First-principles data

Crystal & Space group & Functional & Result \\
\hline
orthorhombic LaNi$_{3}$Cu$_{2}$ & Cmmm & r2SCAN & unit-cell volume (12 atoms) 173.1 Å³ \\
InGaAl2O6 & Cm & PBEsol & unit-cell volume 208.5 Å³; number of formula units Z 2; volume per atom 10.43 Å³ \\
tetragonal HfZrCN & P4mm & PBEsol & unit-cell volume 96.48 Å³; number of formula units Z 2 \\
orthorhombic Fe$_{2}$ZnGaAl$_{2}$ & Amm2 & PBEsol & unit-cell volume (Z = 2) 149.5 Å³; volume per atom 12.46 Å³ \\
orthorhombic In$_{5}$AlSb$_{6}$ & Immm & PBE & unit-cell volume (Z = 2) 661.1 Å³ \\
Rb3TaSe2Po2 & Fmm2 & r2SCAN & unit-cell volume 1342 Å³; number of atoms in the cell 32; volume per atom 41.94 Å³ \\
triclinic CoV$_{3}$O$_{6}$ & P1 & r²SCAN+U & unit-cell volume 101.0 Å³; number of atoms in the cell 10 \\
MgCu2-type ScAl$_{2}$ & - & r2SCAN & unit-cell volume (24 atoms) 431.5 Å³ \\
rhombohedral CuInSn & R-3m & r2SCAN & unit-cell volume (hexagonal axes) 385.3 Å³; number of formula units Z 6 \\
BaCu3Si2 & C2/m & r2SCAN & unit-cell volume 427.4 Å³; number of atoms in the cell 24 \\
rhombohedral PdZrF$_{6}$ & R-3 & r2SCAN & unit-cell volume (hexagonal axes, Z = 3) 371.0 Å³ \\
tetragonal Pb$_{2}$HfTiO$_{6}$ & P4mm & PBEsol & unit-cell volume 132.8 Å³; number of formula units Z 1; volume per atom 13.28 Å³ \\
rhombohedral Zn$_{5}$S$_{4}$Te & R3m & WC & unit-cell volume (hexagonal axes, 30 atoms) 638.5 Å³ \\
tetragonal In$_{2}$PAs & P-4m2 & PBE & unit-cell volume 112.0 Å³; number of formula units Z 1; volume per atom 28.01 Å³ \\
CuPt2Se4 & P2/m & r²SCAN+rVV10 & unit-cell volume 285.3 Å³; number of atoms in the cell 14 \\
rhombohedral YAl$_{3}$N$_{4}$ & R-3m & PW91 & unit-cell volume (hexagonal axes) 241.9 Å³; number of atoms in the cell 24 \\